DFT results

formula & theory & remark & result \\
\hline
Cu3Sn with In on 2 of 10 Sn sites & r2SCAN & - & volume change on forming from the elements -9.23 %; heat of formation -0.00516 eV/atom; energy above competing phases 0.022 eV/atom \\
Ni3Sn4 with 4 of 9 Ni atoms replaced by Co and 5 of 12 Sn atoms by Sb & r2SCAN & it fails the test of stability & volume change on forming from the elements -16.01 %; heat of formation -0.1169 eV/atom; energy above competing phases 0.0672 eV/atom \\
AuZn with Pt on 3 of 10 Au sites and Sn on 1 of 10 Zn sites & r2SCAN & it fails the test of stability & volume change on forming from the elements -3.17 %; heat of formation -0.2932 eV/atom; energy above competing phases 0.0546 eV/atom \\
AgAl crystal & r2SCAN & - & volume change on forming from the elements -0.383 %; heat of formation -4.62 kJ/mol; energy above competing phases -4.6 kJ/mol \\
CuSn with 3 of 10 Cu atoms replaced by Ag & r2SCAN & - & volume change on forming from the elements -2.11 %; heat of formation -0.0144 eV/atom; energy above competing phases 0.025 eV/atom \\
Au2Al with 5 of 16 Au atoms replaced by Pd and 1 of 8 Al atoms by Sn & r2SCAN & - & volume change on forming from the elements -4.86 %; heat of formation -0.4515 eV/atom; energy above competing phases 0.0421 eV/atom \\
Cu6Sn5 crystal & r2SCAN & - & volume change on forming from the elements -5.93 %; heat of formation -40.8 kJ/mol; energy above competing phases 9.1 kJ/mol; Young's modulus 119 GPa; bulk modulus 94 GPa; shear modulus 46 GPa \\
Au4Al with 1 of 16 Au atoms replaced by Fe and 1 of 4 Al atoms by Sn & r2SCAN & - & volume change on forming from the elements -1.52 %; heat of formation -0.127 eV/atom; energy above competing phases 0.051 eV/atom \\